{"compound": "InSn₄As₅", "space_group": "R3m", "method": "r²SCAN+rVV10", "cell volume V (hexagonal axes, 30 atoms) [Å³]": 965.4}
{"compound": "Cu₂InBSe₄", "space_group": "C2", "method": "r2SCAN", "cell volume V (Z = 2) [Å³]": 329.6}
{"compound": "BiAsO4", "space_group": "I41/a", "method": "MACE-MPA-0 (machine-learned potential)", "cell volume V [Å³]": 317.0, "number of formula units Z": 4}
{"compound": "Cs2PbCd2Se4", "space_group": "C2/m", "method": "HSE06", "cell volume V (18 atoms) [Å³]": 606.6}